DFT results

crystal, symmetry, case, method, result
Sc6ON2, #12, -, r²SCAN, energy above the convex hull 95 meV atom⁻¹; atomisation energy per atom 5.71 eV atom⁻¹; total DOS at the Fermi energy 0.55 per eV per atom; unenhanced Sommerfeld coefficient γ 11.70 mJ/(mol K²); mass density 3.67 g/cm³
Ni5SnSe2 (nickel tin selenide), #139, "isolated sheet, 1L nanosheet", PBEsol+DMFT, electronic specific heat coefficient 16.512 mJ/(mol K²)
CaGa2Te4, Cccm, -, r2SCAN+rVV10, vibrational entropy at 50 K 51.1 J/(mol K); vibrational entropy at 100 K 126.7 J/(mol K); vibrational entropy at 200 K 231.0 J/(mol K); vibrational entropy at 298 K 296.8 J/(mol K); vibrational entropy at 600 K 417.2 J/(mol K); vibrational entropy at 1000 K 505.4 J/(mol K)
Nb2Ni2GeSi, #99, -, PBEsol+DMFT, electronic specific heat coefficient 15.084 mJ/(mol K²)
Hf4Nb2In3C3 (hafnium niobium indium carbide), #15, -, r²SCAN, energy above the convex hull 0.0 meV atom⁻¹; atomisation energy per atom 6.42 eV atom⁻¹; total DOS at the Fermi energy 0.42 per eV per atom; unenhanced Sommerfeld coefficient γ 11.9 mJ/(mol K²); mass density 10.48 g/cm³; formation energy per atom including spin-orbit coupling -0.731 eV atom⁻¹
Ag2MgGaSe4 (silver magnesium gallium selenide), #82, -, r2SCAN+rVV10, energy above the convex hull 90 meV atom⁻¹; atomisation energy per atom 3.31 eV atom⁻¹; total DOS at the Fermi energy 0.83 per eV per atom; unenhanced Sommerfeld coefficient γ 15.60 mJ/(mol K²); mass density 5.15 g/cm³
Sc3CoRh2, P4/mmm, -, r²SCAN, energy above the convex hull 0.0 meV atom⁻¹; atomisation energy per atom 5.43 eV atom⁻¹; total DOS at the Fermi energy 0.31 per eV per atom; unenhanced Sommerfeld coefficient γ 4.38 mJ/(mol K²); mass density 6.82 g/cm³
Ca3Mo2O7, Cmc21, -, harmonic phonons in HSE06 (with PBEsol+U's Born charges), "HSE06 vibrational entropy S_vib at 298 K 235 J/(mol K); harmonic vibrational specific heat Cv at T = 298 K calculated with HSE06 238 J/(mol K); upper edge divided by lower edge of the lowest-frequency gap in the HSE06 phonon spectrum (set to 1 without a gap) 1.07; highest Γ-point phonon frequency without LO-TO splitting (HSE06) 744 cm-1; frequency of the most unstable phonon mode in HSE06 (negative, or 0 if all modes are stable) 0 cm-1; lowest zone-center optical phonon frequency (HSE06, imaginary shown as negative) 99 cm-1"